Simulation summary

CdKNaS$_4$Sn in I-4
functional: PET-MAD-S 1.6 (machine-learned potential)
cell volume: 427.5 Å³
number of formula units Z: 2

Bi3Ni2Sb3O14 in C2
functional: r2SCAN+U
cell volume: 569.4 Å³
number of atoms in the cell: 44

B$_6$OsReRu in Ama2
functional: HSE06
cell volume: 318.6 Å³
number of atoms in the cell: 36

Hf$_5$N$_4$Sn$_2$ in P-3m1
functional: r2SCAN
cell volume (Z = 1): 168.6 Å³

PtSi$_4$W in Cmce
functional: r2SCAN
cell volume: 717.1 Å³
number of atoms in the cell: 48

MoPd$_3$ in Pmm2
functional: r2SCAN
cell volume (Z = 1): 59.60 Å³

AlGaGe$_2$Nb$_7$Ta in P1
functional: PBEsol
cell volume: 200.4 Å³
number of formula units Z: 1

LiPRu in P4/nmm
functional: PBEsol
cell volume (6 atoms): 90.00 Å³

1T-zirconium diselenide
functional: r2SCAN+D4
cell volume: 78.18 Å³
number of formula units Z: 1

HgMgS$_4$Zn$_2$ in I-42m
functional: r2SCAN+rVV10
cell volume: 344.3 Å³
number of formula units Z: 2

Cu$_3$Hg$_4$Pt in Pmmm
functional: HSE06
cell volume (8 atoms): 134.7 Å³

TiZrCN in P4/mmm
functional: r2SCAN
cell volume: 45.58 Å³
number of atoms in the cell: 4

LiAg4F5 in I4/m
functional: r2SCAN
cell volume: 253.3 Å³
number of formula units Z: 2

Ti4NbCu3 in P4/mmm
functional: PBEsol
cell volume: 117.9 Å³
number of atoms in the cell: 8

BaCo$_3$Cu$_2$ in P6/mmm
functional: MACE-MPA-0 (machine-learned potential)
cell volume (6 atoms): 96.79 Å³

CaMn$_4$P$_4$Rb$_2$ in I4/mmm
functional: r2SCAN+rVV10
cell volume (Z = 2): 465.5 Å³
volume per atom: 21.16 Å³

Ge$_2$InMg$_3$Pd$_2$Ru in Amm2
functional: PBEsol
cell volume: 299.0 Å³
number of atoms in the cell: 18

copper(II) tantalate in P1
functional: r2SCAN
cell volume: 108.9 Å³
number of atoms in the cell: 9

Sc7NCl12 in R-3
functional: r2SCAN+rVV10
cell volume (hexagonal axes): 1244 Å³
number of atoms in the cell: 60
volume per atom: 20.74 Å³

MoN$_5$Ti$_3$ in C2/m
functional: r2SCAN
cell volume (Z = 16): 1470 Å³

O$_6$SbTlW in Ima2
functional: r2SCAN+rVV10
cell volume (Z = 4): 541.4 Å³

cobalt digermanide in Cmce
functional: r2SCAN
cell volume (Z = 8): 339.0 Å³

Ca$_4$Mn$_2$O$_{11}$Sc$_2$ in P4/mmm
functional: PET-OMat-S (machine-learned potential)
remark: not the ground state
cell volume: 235.0 Å³
number of formula units Z: 1

Hf$_2$O$_8$TiZr in I-4
functional: PBEsol
cell volume: 259.7 Å³
number of formula units Z: 2

LaRuSi$_2$ in Cmcm
functional: PBEsol
cell volume: 298.9 Å³
number of atoms in the cell: 16
volume per atom: 18.68 Å³

monoclinic indium niobate
functional: PBEsol
cell volume: 144.7 Å³
number of formula units Z: 2

ordered Ti$_{0.5}$Zr$_{0.5}$C in R-3m
functional: PBE
cell volume (hexagonal axes, 12 atoms): 139.7 Å³

Al$_5$GaY$_6$ in Cmmm
functional: r2SCAN
cell volume (24 atoms): 557.8 Å³
volume per atom: 23.24 Å³

HfPd$_2$Pt in P4/mmm
functional: r2SCAN
cell volume: 63.48 Å³
number of formula units Z: 1

Br$_6$CsGaU in P-31c
functional: r2SCAN+U
cell volume (Z = 2): 802.6 Å³
volume per atom: 44.59 Å³

N$_4$Ti$_4$Zr in I4/m
functional: PBEsol
cell volume: 195.1 Å³
number of atoms in the cell: 18

C$_2$PtRb$_2$ in P-3m1
functional: r2SCAN
cell volume (Z = 1): 131.3 Å³